orthorhombic HfBi2Sb in Cmc21 by MACE-MPA-0 (machine-learned potential) => cell volume V (16 atoms) 427.7 Å³
monoclinic potassium dititanate in C2/m by r²SCAN => cell volume V (18 atoms) 280.4 Å³
Sn5PbSe8 in C2/m by r2SCAN+rVV10 => cell volume V 745.1 Å³, number of formula units Z 2, volume per atom 26.61 Å³
tetragonal ScAlN2 in P4/mmm by SevenNet-0 (machine-learned potential) => cell volume V 40.52 Å³, number of formula units Z 1, volume per atom 10.13 Å³
monoclinic Ni2PdBr6 in P2/m by r2SCAN+rVV10 => cell volume V (Z = 2) 446.2 Å³
orthorhombic Sr2TmInSe5 in Cmc21 by r2SCAN+rVV10 => cell volume V (Z = 4) 975.2 Å³
MgSi2B12 in Pbam by HSEsol => cell volume V (60 atoms) 555.6 Å³, volume per atom 9.260 Å³
Sc3Ga in P63/mmc by r²SCAN => cell volume V 168.6 Å³, number of formula units Z 2, volume per atom 21.08 Å³